PtRu2W (space group P4/mmm)
functional: BEEF-vdW
lowest zone-centre optic mode frequency (negative when imaginary): 37.70 cm^-1

SnPbIn2Rb2 (space group P4mm), +5.4% shear strain between [001] and [110]
functional: OFR2
energy difference ΔE with respect to the unstrained lattice: 2.210 meV/atom
σ_shear: 0.398 GPa

AgNH3Br (space group P21/m)
functional: HSE
calculated band gap: 3.6 eV

C8H7BrO2Ru (space group P-1)
functional: r2SCAN+rVV10
formation enthalpy: -0.2 eV/atom

GdHS (space group P63/mmc)
functional: r²SCAN
mean atomic volume: 16 Å3/atom

gallium-germanium-selenium glass (18 at.% Ga, 50 at.% Ge and 32 at.% Se)
functional: r²SCAN
remark: a learned potential made the glass
static dielectric constant: 18.0

AgNiSnS4 (space group Imma)
functional: r2SCAN with spin–orbit coupling
orbital moment μL of Ag for b-axis magnetisation: 0.005 μB
orbital moment μL of Ni for b-axis magnetisation: 0.045 μB

Au2PdLa5 (space group Pbam)
functional: r²SCAN
absorption cross section per unit volume of a small sphere in water from 400 to 700 nm: 26 μm²/μm³
absorption cross section per unit volume of a small sphere in water from 700 to 1350 nm: 4.8 μm²/μm³